LaYSbS [R3m], gap: HSE06, wavelength: 193, period: 100, width: 30, height: 150 by r²SCAN, with independent particles => film's refractive index n at 193 nm 2.02, film's extinction coefficient k at 193 nm 1.83